Calculated properties

ε-titanium(II) hydride was studied in GGA-PBEsol, where its 300 K nanowire resistivity for a square cross section 8 nm on a side equals 37.5 μΩ·cm.
hexagonal YZnGa (P6₃mc, #186) was studied in GGA-PBEsol, where its 300 K nanowire resistivity for a square cross section 8 nm on a side equals 40.3 μΩ·cm.